DFT results

[r²SCAN with spin–orbit coupling] As2LaO2YZn2 (space group #99) (remark: The undoped crystal's own electrons and holes change the coefficient by 10 μV/K or more up to 10¹⁸ per cm³ at 900 K, and the second set's often at heavier doping and lower temperature too. Those values hang on the gap, and on giving electrons and holes the same relaxation time. r2SCAN usually makes a gap too narrow. HSE06 gives these bands a gap of 1.49 eV): undoped conductivity over relaxation time (600 K) = 0.00017 ×10¹⁸ per Ω m s, undoped conductivity over relaxation time (900 K) = 0.011 ×10¹⁸ per Ω m s
[DFT-HSE06] CuDySn (space group #186): undoped conductivity over relaxation time (300 K) = 99 ×10¹⁸ per Ω m s, undoped conductivity over relaxation time (600 K) = 99 ×10¹⁸ per Ω m s, undoped conductivity over relaxation time (900 K) = 100 ×10¹⁸ per Ω m s